First-principles data

RhTi2 in I4/mmm was studied in r2SCAN, where its imaginary part of the interband dielectric function at 0.5 eV equals 48, its imaginary part of the interband dielectric function at 0.75 eV equals 62, its imaginary part of the interband dielectric function at 1 eV equals 43, its imaginary part of the interband dielectric function at 1.25 eV equals 35, its imaginary part of the interband dielectric function at 1.5 eV equals 29 and its imaginary part of the interband dielectric function at 2 eV equals 37. Within r2SCAN, Ga2Rh3W in P4/mmm is found to have an imaginary part of the interband dielectric function at 3 eV of 18 and an imaginary part of the interband dielectric function at 5 eV of 9.9. Within r2SCAN, CoPt in Pmma is found to have an imaginary part of the interband dielectric function at 3 eV of 15 and an imaginary part of the interband dielectric function at 5 eV of 6.8. Within r2SCAN, Ca4YZn5 in P4/mmm is found to have an imaginary part of the interband dielectric function at 0.5 eV of 56, an imaginary part of the interband dielectric function at 0.75 eV of 23, an imaginary part of the interband dielectric function at 1 eV of 13, an imaginary part of the interband dielectric function at 1.25 eV of 10, an imaginary part of the interband dielectric function at 1.5 eV of 8.5 and an imaginary part of the interband dielectric function at 2 eV of 8.3. GeNiY in Pnma was studied in r2SCAN, where its imaginary part of the interband dielectric function at 0.5 eV equals 36, its imaginary part of the interband dielectric function at 0.75 eV equals 17, its imaginary part of the interband dielectric function at 1 eV equals 13, its imaginary part of the interband dielectric function at 1.25 eV equals 18, its imaginary part of the interband dielectric function at 1.5 eV equals 17 and its imaginary part of the interband dielectric function at 2 eV equals 15. Al2OTi3 in P4132 was studied in r2SCAN, where its imaginary part of the interband dielectric function at 3 eV equals 13 and its imaginary part of the interband dielectric function at 5 eV equals 11. Within r2SCAN, Mg4HfAu5 in P4/mmm is found to have an imaginary part of the interband dielectric function at 3 eV of 6.3 and an imaginary part of the interband dielectric function at 5 eV of 4.6. NPdZr6 in P-1 was studied in r2SCAN, where its imaginary part of the interband dielectric function at 0.5 eV equals 76, its imaginary part of the interband dielectric function at 0.75 eV equals 48, its imaginary part of the interband dielectric function at 1 eV equals 38, its imaginary part of the interband dielectric function at 1.25 eV equals 32, its imaginary part of the interband dielectric function at 1.5 eV equals 27 and its imaginary part of the interband dielectric function at 2 eV equals 22. Within r2SCAN, Pd2SnBi in Pbcm is found to have an imaginary part of the interband dielectric function at 3 eV of 8.2 and an imaginary part of the interband dielectric function at 5 eV of 5.7. CGaMnNb in P-3m1 was studied in r2SCAN, where its imaginary part of the interband dielectric function at 3 eV equals 17 and its imaginary part of the interband dielectric function at 5 eV equals 17. Sc3Ni2Zn4 in C2/m was studied in r2SCAN, where its imaginary part of the interband dielectric function at 3 eV equals 12 and its imaginary part of the interband dielectric function at 5 eV equals 7.4. Within r2SCAN, Al5Rh3 in Cmmm is found to have an imaginary part of the interband dielectric function at 0.5 eV of 46, an imaginary part of the interband dielectric function at 0.75 eV of 37, an imaginary part of the interband dielectric function at 1 eV of 24, an imaginary part of the interband dielectric function at 1.25 eV of 13, an imaginary part of the interband dielectric function at 1.5 eV of 12 and an imaginary part of the interband dielectric function at 2 eV of 14.